With r²SCAN, we obtain for tetragonal Ta5W4 (I4/mmm, No. 139) an orbital-resolved DOS at EF for Ta 5d (eV⁻¹ per Ta atom) of 0.68 and an orbital-resolved DOS at EF for W 5d (eV⁻¹ per W atom) of 0.64.
With r²SCAN, we obtain for Ba3ZnGa3 (C2/m) an orbital-resolved DOS at EF for Ba 5d (eV⁻¹ per Ba atom) of 0.43, an orbital-resolved DOS at EF for Zn 3d (eV⁻¹ per Zn atom) of 0.010, an orbital-resolved DOS at EF for Ga 4s (eV⁻¹ per Ga atom) of 0.019 and an orbital-resolved DOS at EF for Ga 4p (eV⁻¹ per Ga atom) of 0.46.
Calculations on cubic Laves phase Pt2Tm with r²SCAN yield an orbital-resolved DOS at EF for Tm 5d (eV⁻¹ per Tm atom) of 0.57 and an orbital-resolved DOS at EF for Pt 5d (eV⁻¹ per Pt atom) of 0.29.
With r²SCAN, we obtain for trigonal O2Pa2Se (P-3m1, No. 164) an orbital-resolved DOS at EF for Pa 6d (eV⁻¹ per Pa atom) of 0.19, an orbital-resolved DOS at EF for Pa 5f (eV⁻¹ per Pa atom) of 1.50, an orbital-resolved DOS at EF for O 2p (eV⁻¹ per O atom) of 0.016 and an orbital-resolved DOS at EF for Se 4p (eV⁻¹ per Se atom) of 0.031.
With r2SCAN+rVV10, we obtain for tetragonal Bi4Cu2LaY (P4mm, No. 99) an orbital-resolved DOS at EF for La 5d (eV⁻¹ per La atom) of 0.22, an orbital-resolved DOS at EF for La 4f (eV⁻¹ per La atom) of 0.11, an orbital-resolved DOS at EF for Y 4d (eV⁻¹ per Y atom) of 0.22, an orbital-resolved DOS at EF for Cu 3d (eV⁻¹ per Cu atom) of 0.059, an orbital-resolved DOS at EF for Bi 6s (eV⁻¹ per Bi atom) of 0.022 and an orbital-resolved DOS at EF for Bi 6p (eV⁻¹ per Bi atom) of 0.34.
With r²SCAN, we obtain for orthorhombic Ca2N2Sn3Sr5 (Cmmm, No. 65) an orbital-resolved DOS at EF for Sr 4d (eV⁻¹ per Sr atom) of 0.066, an orbital-resolved DOS at EF for Ca 3d (eV⁻¹ per Ca atom) of 0.031, an orbital-resolved DOS at EF for Sn 5s (eV⁻¹ per Sn atom) of 0.024, an orbital-resolved DOS at EF for Sn 5p (eV⁻¹ per Sn atom) of 0.19 and an orbital-resolved DOS at EF for N 2p (eV⁻¹ per N atom) of 0.025.
With r²SCAN, we obtain for Ba5IrAu2 (C2/c) an orbital-resolved DOS at EF for Ba 5d (eV⁻¹ per Ba atom) of 0.55, an orbital-resolved DOS at EF for Ir 5d (eV⁻¹ per Ir atom) of 0.11 and an orbital-resolved DOS at EF for Au 5d (eV⁻¹ per Au atom) of 0.024.
Calculations on monoclinic Pt9Sb2Sn (P2/m, No. 10) with r²SCAN yield an orbital-resolved DOS at EF for Pt 5d (eV⁻¹ per Pt atom) of 0.43, an orbital-resolved DOS at EF for Sn 5s (eV⁻¹ per Sn atom) of 0.041, an orbital-resolved DOS at EF for Sn 5p (eV⁻¹ per Sn atom) of 0.11, an orbital-resolved DOS at EF for Sb 5s (eV⁻¹ per Sb atom) of 0.079 and an orbital-resolved DOS at EF for Sb 5p (eV⁻¹ per Sb atom) of 0.49.
With r²SCAN, we obtain for tetragonal Hf2NNiZn (P4/nmm, No. 129) an orbital-resolved DOS at EF for Hf 5d (eV⁻¹ per Hf atom) of 0.50, an orbital-resolved DOS at EF for Ni 3d (eV⁻¹ per Ni atom) of 0.33, an orbital-resolved DOS at EF for Zn 3d (eV⁻¹ per Zn atom) of 0.010 and an orbital-resolved DOS at EF for N 2p (eV⁻¹ per N atom) of 0.086.
With r²SCAN, we obtain for Sc5Ni2Ir (I4/mcm) an orbital-resolved DOS at EF for Sc 3d (eV⁻¹ per Sc atom) of 0.98, an orbital-resolved DOS at EF for Ni 3d (eV⁻¹ per Ni atom) of 0.42 and an orbital-resolved DOS at EF for Ir 5d (eV⁻¹ per Ir atom) of 0.13.
Calculations on tetragonal Ga2HfNb2 (P4/mbm, No. 127) with r²SCAN yield an orbital-resolved DOS at EF for Hf 5d (eV⁻¹ per Hf atom) of 0.70, an orbital-resolved DOS at EF for Nb 4d (eV⁻¹ per Nb atom) of 0.96, an orbital-resolved DOS at EF for Ga 4s (eV⁻¹ per Ga atom) of 0.006 and an orbital-resolved DOS at EF for Ga 4p (eV⁻¹ per Ga atom) of 0.10.
With r²SCAN, we obtain for orthorhombic Ce3Ge2Ni (Pnma, No. 62) an orbital-resolved DOS at EF for Ce 5d (eV⁻¹ per Ce atom) of 0.39, an orbital-resolved DOS at EF for Ce 4f (eV⁻¹ per Ce atom) of 1.02, an orbital-resolved DOS at EF for Ni 3d (eV⁻¹ per Ni atom) of 0.27, an orbital-resolved DOS at EF for Ge 4s (eV⁻¹ per Ge atom) of 0.006 and an orbital-resolved DOS at EF for Ge 4p (eV⁻¹ per Ge atom) of 0.14.
With r²SCAN, we obtain for Sr2ZnGa7 (P-4m2) an orbital-resolved DOS at EF for Sr 4d (eV⁻¹ per Sr atom) of 0.22, an orbital-resolved DOS at EF for Zn 3d (eV⁻¹ per Zn atom) of 0.011, an orbital-resolved DOS at EF for Ga 4s (eV⁻¹ per Ga atom) of 0.044 and an orbital-resolved DOS at EF for Ga 4p (eV⁻¹ per Ga atom) of 0.23.
Calculations on CaLaIrPd (F-43m) with r²SCAN yield an orbital-resolved DOS at EF for Ca 3d (eV⁻¹ per Ca atom) of 0.11, an orbital-resolved DOS at EF for La 5d (eV⁻¹ per La atom) of 0.19, an orbital-resolved DOS at EF for La 4f (eV⁻¹ per La atom) of 0.022, an orbital-resolved DOS at EF for Ir 5d (eV⁻¹ per Ir atom) of 0.20 and an orbital-resolved DOS at EF for Pd 4d (eV⁻¹ per Pd atom) of 0.080.
With r²SCAN, we obtain for tetragonal P2Ru2Yb (I4/mmm, No. 139) an orbital-resolved DOS at EF for Yb 5d (eV⁻¹ per Yb atom) of 0.27, an orbital-resolved DOS at EF for Yb 4f (eV⁻¹ per Yb atom) of 0.88, an orbital-resolved DOS at EF for Ru 4d (eV⁻¹ per Ru atom) of 0.34 and an orbital-resolved DOS at EF for P 3p (eV⁻¹ per P atom) of 0.11.
Calculations on orthorhombic B6Eu3Rh8 (Fmmm, No. 69) with r²SCAN yield an orbital-resolved DOS at EF for Eu 5d (eV⁻¹ per Eu atom) of 0.21, an orbital-resolved DOS at EF for Eu 4f (eV⁻¹ per Eu atom) of 1.51, an orbital-resolved DOS at EF for Rh 4d (eV⁻¹ per Rh atom) of 0.29 and an orbital-resolved DOS at EF for B 2p (eV⁻¹ per B atom) of 0.17.
With r2SCAN+rVV10, we obtain for AgTi3Te6 (R-3) an orbital-resolved DOS at EF for Ag 4d (eV⁻¹ per Ag atom) of 0.042, an orbital-resolved DOS at EF for Ti 3d (eV⁻¹ per Ti atom) of 1.23, an orbital-resolved DOS at EF for Te 5s (eV⁻¹ per Te atom) of 0.011 and an orbital-resolved DOS at EF for Te 5p (eV⁻¹ per Te atom) of 0.13.
Calculations on BaPd2InSn (P4/nmm) with r²SCAN yield an orbital-resolved DOS at EF for Ba 5d (eV⁻¹ per Ba atom) of 0.68, an orbital-resolved DOS at EF for Pd 4d (eV⁻¹ per Pd atom) of 0.26, an orbital-resolved DOS at EF for In 5s (eV⁻¹ per In atom) of 0.046, an orbital-resolved DOS at EF for In 5p (eV⁻¹ per In atom) of 0.89, an orbital-resolved DOS at EF for Sn 5s (eV⁻¹ per Sn atom) of 0.054 and an orbital-resolved DOS at EF for Sn 5p (eV⁻¹ per Sn atom) of 0.77.
Calculations on triclinic MgNi2Pd8 (P-1, No. 2) with r²SCAN yield an orbital-resolved DOS at EF for Ni 3d (eV⁻¹ per Ni atom) of 0.90 and an orbital-resolved DOS at EF for Pd 4d (eV⁻¹ per Pd atom) of 0.59.
Calculations on monoclinic BaMg3Sn2 (C2/m, No. 12) with r²SCAN yield an orbital-resolved DOS at EF for Ba 5d (eV⁻¹ per Ba atom) of 0.22, an orbital-resolved DOS at EF for Sn 5s (eV⁻¹ per Sn atom) of 0.032 and an orbital-resolved DOS at EF for Sn 5p (eV⁻¹ per Sn atom) of 0.26.
Calculations on hexagonal Ga4LaZn (P6/mmm, No. 191) with r²SCAN yield an orbital-resolved DOS at EF for La 5d (eV⁻¹ per La atom) of 0.55, an orbital-resolved DOS at EF for La 4f (eV⁻¹ per La atom) of 0.063, an orbital-resolved DOS at EF for Zn 3d (eV⁻¹ per Zn atom) of 0.012, an orbital-resolved DOS at EF for Ga 4s (eV⁻¹ per Ga atom) of 0.055 and an orbital-resolved DOS at EF for Ga 4p (eV⁻¹ per Ga atom) of 0.23.
With r²SCAN, we obtain for MgIr3Ga2 (P4/mmm) an orbital-resolved DOS at EF for Ir 5d (eV⁻¹ per Ir atom) of 0.21, an orbital-resolved DOS at EF for Ga 4s (eV⁻¹ per Ga atom) of 0.008 and an orbital-resolved DOS at EF for Ga 4p (eV⁻¹ per Ga atom) of 0.075.
With r²SCAN, we obtain for monoclinic Ga2PtZr2 (C2/m, No. 12) an orbital-resolved DOS at EF for Zr 4d (eV⁻¹ per Zr atom) of 1.32, an orbital-resolved DOS at EF for Pt 5d (eV⁻¹ per Pt atom) of 0.40, an orbital-resolved DOS at EF for Ga 4s (eV⁻¹ per Ga atom) of 0.020 and an orbital-resolved DOS at EF for Ga 4p (eV⁻¹ per Ga atom) of 0.28.
Calculations on orthorhombic Hf2P (Pnnm, No. 58) with r²SCAN yield an orbital-resolved DOS at EF for Hf 5d (eV⁻¹ per Hf atom) of 0.68 and an orbital-resolved DOS at EF for P 3p (eV⁻¹ per P atom) of 0.067.